First-principles data

Holes trapped by the film itself in a-InGaZnO4 (mean over sites) was studied in HSE06 (remark: this method failed its lab check; a learned potential made the glass), where its effective correlation energy U (charge +1) equals -0.65 eV.

Within r²SCAN, Al₅CuY₆ (Cmmm) is found to have an energy of formation of -0.4 eV/atom.

Within r²SCAN, MoCa₂N₃ (P1̄) (evaluated at temperature T = 300 K) is found to have a frequency below which heat is carried in 100 nm grains (50%) of 82 cm-1 and a frequency below which heat is carried in 100 nm grains (90%) of 280 cm-1.

InRhLa₂ (Pnma) was studied in r²SCAN, where its reflectance (450 nm) equals 47 %, its reflectance (550 nm) equals 48 %, its reflectance (633 nm) equals 48 % and its reflectance (650 nm) equals 48 %.

Within rev-vdW-DF2, AlRhCo₂ (P4/mmm) is found to have a density of states within about 0.2 eV of the Fermi level of 1.510 states/eV per atom, a mean Fermi velocity of 1.881 10⁵ m/s, a spin polarisation near the Fermi level of -57.83 % and a largest spin moment on one atom of 1.553 μB.

Within r²SCAN, Al₃CuIrNiZr₃ (P6̄) is found to have a field gradient Vzz (Zr) of 4.43 ×10²¹ V/m², a field gradient's asymmetry (Zr) of 0.09, a quadrupole coupling size (Zr) of 18.8 MHz, a highest NQR line (Zr) of 5.64 MHz, a field gradient Vzz (Ni) of 2.80 ×10²¹ V/m² and a field gradient's asymmetry (Ni) of 0.00.

FeBa₂As₂O₆ (C2/m) was studied in r2SCAN+U, where its bulk over shear modulus equals 2.71, its longitudinal sound speed equals 3.51 km/s, its transverse sound speed equals 1.75 km/s, its mean sound speed equals 1.96 km/s, its Debye temperature equals 222 K and its minimum lattice thermal conductivity equals 0.56 W/(m K).

Within r²SCAN, S substituting for O (site 2 of 10) in TaNb3O10 (P1) (1 in 20) is found to have a lattice constant a of 3.827 Å, a lattice constant b of 6.900 Å, a lattice constant c of 7.927 Å, a mean distance from the doped site to its nearest neighbour of 2.281 Å and a change in volume per atom of 0.251 %.